Computed values

We ran PBEsol on monoclinic LiO4TlZn3 (Cm) and found that its computed minimum vertical band gap is 1.718 eV.